Simulation summary

Compound & Space group & Theory & Result \\
\hline
Cs2KInAs2 & Ibam & r²SCAN+rVV10 & V_zz(As) -16.2 ×10²¹ V/m²; (V_xx − V_yy)/V_zz at the As site 0.06; As NQCC (absolute value) 122 MHz; highest zero-field quadrupole resonance frequency of the As nuclei 61.1 MHz \\
Sc4IrZn & F-43m & DFT-r2SCAN & V_zz(Zn) 0.74 ×10²¹ V/m²; (V_xx − V_yy)/V_zz at the Zn site 0.00; Zn NQCC (absolute value) 2.17 MHz; highest zero-field quadrupole resonance frequency of the Zn nuclei 0.651 MHz \\